DFT results

Calculations on Cu₃GaS₄ [I4̄2m] with r²SCAN+rVV10 yield a unit cell volume (Z = 2) of 283.7 Å³. With DFT (r2SCAN), we obtain for magnesium metasilicate [R32] a volume of the unit cell (hexagonal axes, 30 atoms) of 258.8 Å³. With r²SCAN+rVV10, we obtain for In7AlSb8 [R3m] a volume of the conventional unit cell (hexagonal axes) of 1629 Å³ and a number of atoms in the cell of 48. Calculations on ordered Zr₀.₂₅Hf₀.₅Ti₀.₂₅S₂ [C222] with DFT (LDA) yield a unit-cell volume (24 atoms) of 495.2 Å³. With rev-vdW-DF2, we obtain for ordered In₀.₄Ga₀.₄Al₀.₂As [I4̄m2] a unit cell volume (20 atoms) of 519.1 Å³ and a volume per atom of 25.96 Å³. With EAM (force field), we obtain for Pt₂NiAgAl₆ [P3m1] a unit cell volume of 168.3 Å³ and a number of atoms in the cell of 10. Calculations on Sn3Ti3CoSeS [P-6] with DFT (r2SCAN) yield a cell volume of 168.8 Å³ and a number of atoms in the cell of 9. Calculations on CdZnTe₂ [R3m] with PET-OMat-S (machine-learned potential) yield a cell volume (hexagonal axes) of 394.7 Å³ and a number of formula units Z of 3. Calculations on Ga₅Bi₂AsSb₂ [I4̄m2] with MS1 yield a unit cell volume (20 atoms) of 578.6 Å³ and a volume per atom of 28.93 Å³. With SevenNet-l3i5 (machine-learned potential), we obtain for BaCa₄Si₃ [P4/mmm] a volume of the conventional unit cell (Z = 1) of 241.1 Å³. With DFT (r2SCAN), we obtain for BaMgAgAl₂ [Imm2] a cell volume of 250.5 Å³ and a number of formula units Z of 2. Calculations on B2 YAg with DFT (r2SCAN) yield a unit cell volume (2 atoms) of 47.61 Å³.